{"compound": "Ir₆MnV", "space_group": "No. 123", "method": "r2SCAN", "absorption of a small sphere in water (400 to 700 nm) [μm²/μm³]": 6.7, "absorption of a small sphere in water (700 to 1350 nm) [μm²/μm³]": 2.8}
{"compound": "NbWRh6", "space_group": "P-6m2", "method": "r2SCAN", "absorption of a small sphere in water (400 to 700 nm) [μm²/μm³]": 5.4, "absorption of a small sphere in water (700 to 1350 nm) [μm²/μm³]": 3.0}
{"compound": "Ga₃Ca₇N₂", "space_group": "No. 65", "method": "r2SCAN", "absorption of a small sphere in water (400 to 700 nm) [μm²/μm³]": 16, "absorption of a small sphere in water (700 to 1350 nm) [μm²/μm³]": 9.0}
{"compound": "Zn₂Pd₆P", "space_group": "No. 189", "method": "r2SCAN", "absorption of a small sphere in water (400 to 700 nm) [μm²/μm³]": 22, "absorption of a small sphere in water (700 to 1350 nm) [μm²/μm³]": 6.0}
{"compound": "Pt₄MgY₂Ge₃", "space_group": "No. 115", "method": "r2SCAN", "absorption of a small sphere in water (400 to 700 nm) [μm²/μm³]": 20, "absorption of a small sphere in water (700 to 1350 nm) [μm²/μm³]": 8.1}
{"compound": "CmO₂", "space_group": "No. 225", "method": "r2SCAN", "absorption of a small sphere in water (400 to 700 nm) [μm²/μm³]": 12, "absorption of a small sphere in water (700 to 1350 nm) [μm²/μm³]": 23}
{"compound": "ZrMoN2", "space_group": "Pnma", "method": "r2SCAN", "absorption of a small sphere in water (400 to 700 nm) [μm²/μm³]": 8.9, "absorption of a small sphere in water (700 to 1350 nm) [μm²/μm³]": 6.1}
{"compound": "InRu₄Sc₃", "space_group": "No. 166", "method": "r2SCAN", "absorption of a small sphere in water (400 to 700 nm) [μm²/μm³]": 16, "absorption of a small sphere in water (700 to 1350 nm) [μm²/μm³]": 6.5}
{"compound": "In₂ZnCu₅", "space_group": "No. 123", "method": "r2SCAN", "absorption of a small sphere in water (400 to 700 nm) [μm²/μm³]": 17, "absorption of a small sphere in water (700 to 1350 nm) [μm²/μm³]": 3.9}
{"compound": "Sr3Fe2GaO9", "space_group": "P-3m1", "method": "r2SCAN+U", "absorption of a small sphere in water (400 to 700 nm) [μm²/μm³]": 18, "absorption of a small sphere in water (700 to 1350 nm) [μm²/μm³]": 16}
{"compound": "ScMgZnSn", "space_group": "Pmmm", "method": "r2SCAN", "absorption of a small sphere in water (400 to 700 nm) [μm²/μm³]": 14, "absorption of a small sphere in water (700 to 1350 nm) [μm²/μm³]": 5.7}
{"compound": "PtFeV₂", "space_group": "No. 123", "method": "r2SCAN", "absorption of a small sphere in water (400 to 700 nm) [μm²/μm³]": 11, "absorption of a small sphere in water (700 to 1350 nm) [μm²/μm³]": 4.5}
{"compound": "NiVTi", "space_group": "No. 129", "method": "r2SCAN", "absorption of a small sphere in water (400 to 700 nm) [μm²/μm³]": 10, "absorption of a small sphere in water (700 to 1350 nm) [μm²/μm³]": 4.6}
{"compound": "Bi₂Pd₄Ba₃", "space_group": "No. 12", "method": "r2SCAN+rVV10", "absorption of a small sphere in water (400 to 700 nm) [μm²/μm³]": 18, "absorption of a small sphere in water (700 to 1350 nm) [μm²/μm³]": 6.2}
{"compound": "GaSc₆Sb₂", "space_group": "No. 189", "method": "r2SCAN", "absorption of a small sphere in water (400 to 700 nm) [μm²/μm³]": 16, "absorption of a small sphere in water (700 to 1350 nm) [μm²/μm³]": 5.0}
{"compound": "ReTaSi", "space_group": "No. 46", "method": "r2SCAN", "absorption of a small sphere in water (400 to 700 nm) [μm²/μm³]": 8.0, "absorption of a small sphere in water (700 to 1350 nm) [μm²/μm³]": 3.2}
{"compound": "Ga₃RhY₃Ge₂", "space_group": "No. 189", "method": "r2SCAN", "absorption of a small sphere in water (400 to 700 nm) [μm²/μm³]": 10, "absorption of a small sphere in water (700 to 1350 nm) [μm²/μm³]": 2.7}
{"compound": "IrZr₃Sc₃Te₂", "space_group": "No. 189", "method": "r2SCAN", "absorption of a small sphere in water (400 to 700 nm) [μm²/μm³]": 17, "absorption of a small sphere in water (700 to 1350 nm) [μm²/μm³]": 4.5}
{"compound": "Au₃Pd₄Y₂", "space_group": "No. 12", "method": "r2SCAN", "absorption of a small sphere in water (400 to 700 nm) [μm²/μm³]": 17, "absorption of a small sphere in water (700 to 1350 nm) [μm²/μm³]": 6.3}
{"compound": "ordered MgHf₀.₅Zr₁.₅N₃", "space_group": "No. 12", "method": "r2SCAN", "absorption of a small sphere in water (400 to 700 nm) [μm²/μm³]": 9.7, "absorption of a small sphere in water (700 to 1350 nm) [μm²/μm³]": 30}
{"compound": "Zn₁₆AuY₂", "space_group": "No. 160", "method": "r2SCAN", "absorption of a small sphere in water (400 to 700 nm) [μm²/μm³]": 11, "absorption of a small sphere in water (700 to 1350 nm) [μm²/μm³]": 4.6}
{"compound": "PbTl₂Pd₃Ca₃", "space_group": "No. 38", "method": "r2SCAN", "absorption of a small sphere in water (400 to 700 nm) [μm²/μm³]": 25, "absorption of a small sphere in water (700 to 1350 nm) [μm²/μm³]": 5.0}
{"compound": "Ir₂Rh₃Nb₃", "space_group": "No. 47", "method": "r2SCAN", "absorption of a small sphere in water (400 to 700 nm) [μm²/μm³]": 7.7, "absorption of a small sphere in water (700 to 1350 nm) [μm²/μm³]": 3.0}
{"compound": "ZnPd₅Si", "space_group": "No. 123", "method": "r2SCAN", "absorption of a small sphere in water (400 to 700 nm) [μm²/μm³]": 16, "absorption of a small sphere in water (700 to 1350 nm) [μm²/μm³]": 6.0}